Calculated properties

| Crystal | Space group | Theory | Result |
|---|---|---|---|
| CuAl2 | P2/m | EAM (force field) | unit cell volume (Z = 2) 91.31 Å³ |
| BaNb2O6 | P-3c1 | r²SCAN | unit cell volume (18 atoms) 281.7 Å³; volume per atom 15.65 Å³ |
| HfZr2NbN4 | P-6m2 | PBEsol | unit cell volume (Z = 1) 90.58 Å³ |
| CsUVO6 | Pbcm | r²SCAN | unit cell volume (Z = 4) 666.7 Å³ |
| Ag2Nb2MoO8F2 | Aem2 | r2SCAN+rVV10 | unit cell volume (Z = 4) 734.4 Å³ |
| Ba2FeNbO6 | Fm-3m | PBEsol | unit cell volume 524.2 Å³; number of formula units Z 4; volume per atom 13.10 Å³ |
| TcRu3 | P63/mmc | r²SCAN | unit cell volume 109.1 Å³; number of formula units Z 2 |
| LiMgIrIn | F-43m | r²SCAN | unit cell volume (16 atoms) 261.4 Å³ |
| Ta6AuPd | Pm-3 | SevenNet-l3i5 (machine-learned potential) | unit cell volume (8 atoms) 143.2 Å³ |
| Mg2HgS2Se | P3m1 | PBEsol | unit cell volume 147.7 Å³; number of atoms in the cell 6 |
| TiZrIn | P63/mmc | MS1 | unit cell volume 121.4 Å³; number of atoms in the cell 6 |
| CuBi | P21/c | LDA | unit cell volume 1789 Å³; number of atoms in the cell 80; volume per atom 22.36 Å³ |
| RbNa2AgO2 | I4/mmm | MS0 | unit cell volume (12 atoms) 218.6 Å³ |
| SrSnS2 | P21/c | r²SCAN | unit cell volume (16 atoms) 426.7 Å³; volume per atom 26.67 Å³ |
| SnSi3 | P-3 | r²SCAN | unit cell volume 1882 Å³; number of formula units Z 20 |
| BaSr2SnO | P4/mmm | PBE0 | unit cell volume (Z = 1) 145.4 Å³ |
| BaMnO2 | Cmcm | HSE06 | unit cell volume 271.9 Å³; number of atoms in the cell 16 |
| SrZn2AlSi | I4mm | PET-MAD-S 1.6 (machine-learned potential) | unit cell volume (Z = 2) 195.9 Å³ |
| K10N3I | P-6m2 | PBEsol | unit cell volume (14 atoms) 506.9 Å³ |
| Ca2La4PdPt5 | I4/mmm | r²SCAN | unit cell volume (Z = 2) 562.4 Å³ |
| NiVO3 | Cmcm | r²SCAN | unit cell volume 269.8 Å³; number of formula units Z 4 |
| LiMgCdAlTe4 | I-4 | HSE06+D3 | unit cell volume 481.6 Å³; number of atoms in the cell 16; volume per atom 30.10 Å³ |
| Cu4GaTe5 | R3m | PET-OMAD-S (machine-learned potential) | unit cell volume (hexagonal axes) 765.0 Å³; number of atoms in the cell 30 |
| Y2Tl3 | P4/m | r²SCAN | unit cell volume 270.8 Å³; number of atoms in the cell 10 |